DFT results

We ran G0W0 from r2SCAN, with spin-orbit coupling where it matters, averaged at 300 K, over all directions on ZnGeTe2 (P3m1) and found that its mean hole mass by G0W0 is 0.48 mₑ.